{"compound": "rock salt TmAs(111) surface", "space_group": "Fm-3m, cubic", "system": "terminated by a half layer of Tm over As", "method": "r²SCAN", "outward relaxation of surface Tm atoms relative to the slab center [Å]": -0.47}
{"compound": "tetragonal lanthanum sulfide (La10S19)", "space_group": "P42/n, tetragonal", "system": "(100) facet, terminated by S over La2S2", "method": "r²SCAN", "outward relaxation of surface S atoms relative to the slab center [Å]": 0.21}
{"compound": "FeTa2O6", "space_group": "P42/mnm", "system": "(100) surface, ending in 2 O over O", "method": "r2SCAN+U", "outward relaxation of surface O atoms relative to the slab center [Å]": 0.08}
{"compound": "ThOs2B2", "space_group": "Fddd", "system": "(111) surface, ending in Th over B", "method": "r²SCAN", "outward relaxation of surface Th atoms relative to the slab center [Å]": -0.13}